Simulation summary

Compound & Space group & Functional & Remark & Magnetic moment per formula unit [μB] \\
\hline
PrCoGe$_{2}$ & Cmcm, orthorhombic & r2SCAN meta-GGA & 4f moments left out & 0.00 \\